Calculated properties

| Formula | Symmetry | Method | Result |
|---|---|---|---|
| ZrMoN2 | Pnnm, no. 58 | SevenNet-l3i5 (machine-learned potential) | volume of the conventional unit cell 90.65 Å³; number of atoms in the cell 8; volume per atom 11.33 Å³ |
| MnNbTe5 | Cmcm | r2SCAN+rVV10 | volume of the conventional unit cell 781.5 Å³; number of formula units Z 4 |
| SnSi | Pmma | PET-OMat-S (machine-learned potential) | volume of the conventional unit cell (4 atoms) 110.8 Å³ |
| K2TaNbO6 | R3m | DFT-LDA | volume of the conventional unit cell (hexagonal axes) 370.8 Å³; number of formula units Z 3 |
| alpha-As2Te3 | C2/m, no. 12 | rVV10 | volume of the conventional unit cell 608.1 Å³; number of formula units Z 4 |
| TaSbO5 | P4/nmm, no. 129 | MACE-MPA-0 (machine-learned potential) | volume of the conventional unit cell (Z = 2) 203.6 Å³ |
| Si7C6Ge | Cm, no. 8 | PET-OMAD-S (machine-learned potential) | volume of the conventional unit cell 332.5 Å³; number of formula units Z 2 |
| MgZnSi2N4 | I-4, no. 82 | PET-MAD-S 1.6 (machine-learned potential) | volume of the conventional unit cell 166.4 Å³; number of formula units Z 2 |
| CoNi2Si6 | Immm, no. 71 | r2SCAN meta-GGA | volume of the conventional unit cell (18 atoms) 228.3 Å³ |
| Ba3W2O9 | R-3m | r2SCAN meta-GGA | volume of the conventional unit cell (hexagonal axes, 42 atoms) 598.3 Å³ |
| Fe6AlGaSi4 | I4/mmm, no. 139 | AM05 | volume of the conventional unit cell 253.2 Å³; number of atoms in the cell 24 |
| Ti4Ru4C3N | I4mm, no. 107 | BEEF-vdW | volume of the conventional unit cell (24 atoms) 277.9 Å³ |
| DyNiSi | Pnma | DFT (PBE) | volume of the conventional unit cell 204.0 Å³; number of atoms in the cell 12; volume per atom 17.00 Å³ |
| Sn2CO6 | C222, no. 21 | DFT (PBEsol) | volume of the conventional unit cell (Z = 2) 295.0 Å³; volume per atom 16.39 Å³ |
| Ta3NbO10 | Pmm2 | DFT (PBE) | volume of the conventional unit cell (14 atoms) 178.4 Å³; volume per atom 12.74 Å³ |
| α-SrCN2 | - | HSEsol | volume of the conventional unit cell (Z = 4) 260.2 Å³ |
| Na3AlGa2O6 | C2/m, no. 12 | DFT (PBEsol) | volume of the conventional unit cell 240.7 Å³; number of formula units Z 2; volume per atom 10.03 Å³ |
| BiSbPoS2 | P2_1/c, no. 14 | r2SCAN+rVV10 | volume of the conventional unit cell 585.6 Å³; number of atoms in the cell 20 |
| TaNi3 | Pmmn, no. 59 | DFT (PBE) | volume of the conventional unit cell (Z = 2) 99.00 Å³; volume per atom 12.37 Å³ |
| TiRuIrAl | F-43m, no. 216 | r2SCAN meta-GGA | volume of the conventional unit cell 222.6 Å³; number of atoms in the cell 16 |
| Ca3GaO | Pm-3m, no. 221 | HSEsol | volume of the conventional unit cell 107.0 Å³; number of formula units Z 1 |
| YPa2O6 | Immm | r2SCAN meta-GGA | volume of the conventional unit cell (Z = 2) 236.9 Å³ |
| CdSbSe2Cl | C2/m, no. 12 | r2SCAN+rVV10 | volume of the conventional unit cell 523.6 Å³; number of formula units Z 4 |
| ZnIn3AsSe4 | P1 | HSE06 hybrid DFT | volume of the conventional unit cell (Z = 1) 254.0 Å³ |